DFT results

[LDA+U] monoclinic Al2Cu2O3S [No. 6] (remark: doubtful: it includes the strain energy of another functional's geometry): energy of mixing from CuAlO2 and CuAlS2 in the R-3m structure = 148.1 meV/atom